Simulation summary

When Y$_{5}$ZrN$_{6}$ (P6$_{3}$/mmc) is calculated with r²SCAN, the volume of the conventional unit cell (24 atoms) is 339.6 Å³ and the volume per atom is 14.15 Å³.
We ran r²SCAN on CdPt(PO$_{4}$)$_{2}$ (C2/m) and found that its unit-cell volume (24 atoms) is 285.4 Å³ and its volume per atom is 11.89 Å³.
When Ba$_{2}$Zn$_{4}$Ga$_{3}$Si (P$\bar{4}$m2) is calculated with r²SCAN, the unit cell volume (Z = 1) is 216.1 Å³ and the volume per atom is 21.61 Å³.
When LaNb3W3MoS14 (P-6) is calculated with r2SCAN+rVV10, the volume of the unit cell (22 atoms) is 455.0 Å³.
We ran PET-OMat-S (machine-learned potential) on Nb$_{4}$CoNi$_{3}$Ge$_{4}$ (I$\bar{4}$2m) and found that its volume of the conventional unit cell is 348.5 Å³ and its number of atoms in the cell is 24.
When Ge$_{3}$BrI$_{5}$ (P3m1) is calculated with DFT-LDA, the unit-cell volume is 291.3 Å³, the number of formula units Z is 1 and the volume per atom is 32.37 Å³.
We ran DFT-LDA on MoC (F$\bar{4}$3m) and found that its cell volume V is 98.78 Å³ and its number of atoms in the cell is 8.
We ran AM05 on In$_{6}$P$_{2}$AsSb$_{3}$ (P3m1) and found that its cell volume V (12 atoms) is 367.0 Å³.
When NdFe10Si2 (Immm, #71) is calculated with GGA-PBE, the volume of the conventional unit cell is 334.9 Å³, the number of atoms in the cell is 26 and the volume per atom is 12.88 Å³.
We ran r²SCAN on InBi$_{2}$Cl (R3m) and found that its unit-cell volume (hexagonal axes) is 418.9 Å³ and its number of atoms in the cell is 12.
When BaCaRuGaO$_{6}$ (F$\bar{4}$3m) is calculated with rVV10 (remark: not the ground state), the conventional cell volume (40 atoms) is 504.5 Å³.
We ran r²SCAN on Fe2BP3O12 (P63/m) and found that its cell volume (Z = 2) is 414.4 Å³.